Computed values

Cs6BaBr8 [R-3] | r2SCAN+rVV10 shifted to the HSE06 gap | refractive index at long wavelengths: 1.66 | electronic permittivity: 2.76 | refractive index at 589 nm: 1.69 | birefringence at long wavelengths: 0.001 | birefringence at 589 nm: 0.001 | Abbe number: 37
Al1 Au1 Zr1 [F-43m, #216] | r2SCAN shifted to the HSE06 gap | refractive index at long wavelengths: 4.39 | electronic permittivity: 19.3 | refractive index at 589 nm: 5.45 | onset of direct absorption at 1 per μm: 0.87 eV | calculated onset above band gap: 0.01 eV | onset of direct absorption at 10 per μm: 1.31 eV
thallium cobalt trichloride (TlCoCl3) [P63/mmc, #194] | r2SCAN+U shifted to the HSE06 gap | refractive index at long wavelengths: 1.93 | electronic permittivity: 3.72 | refractive index at 589 nm: 1.97 | birefringence at long wavelengths: 0.004 | birefringence at 589 nm: 0.004 | Abbe number: 30
O8 P2 Sr1 Zr1 [P-1, #2] | r2SCAN shifted to the HSE06 gap | refractive index at long wavelengths: 1.72 | electronic permittivity: 2.94 | refractive index at 589 nm: 1.73 | birefringence at long wavelengths: 0.032 | birefringence at 589 nm: 0.033 | Abbe number: 56
Cl2 La1 O2 Pm1 [P4mm, #99] | r2SCAN shifted to the HSE06 gap | refractive index at long wavelengths: 1.97 | electronic permittivity: 3.87 | refractive index at 589 nm: 2.00 | birefringence at long wavelengths: 0.034 | birefringence at 589 nm: 0.036 | Abbe number: 45
B1 O5 V3 [P21212, #18] | r2SCAN+U shifted to the HSE06 gap | refractive index at long wavelengths: 2.53 | electronic permittivity: 6.39 | refractive index at 589 nm: 1.89 | birefringence at long wavelengths: 0.611 | birefringence at 589 nm: 0.151 | onset of direct absorption at 1 per μm: 1.27 eV
Ga1 I1 Mn1 O6 [P-31c, #163] | r2SCAN shifted to the HSE06 gap | refractive index at long wavelengths: 1.95 | electronic permittivity: 3.81 | refractive index at 589 nm: 2.01 | birefringence at long wavelengths: 0.040 | birefringence at 589 nm: 0.036 | Abbe number: 22
Fe1 O6 Te1 Y1 [P-31c, #163] | r2SCAN+U shifted to the HSE06 gap | refractive index at long wavelengths: 1.94 | electronic permittivity: 3.78 | refractive index at 589 nm: 1.99 | birefringence at long wavelengths: 0.079 | birefringence at 589 nm: 0.089 | Abbe number: 30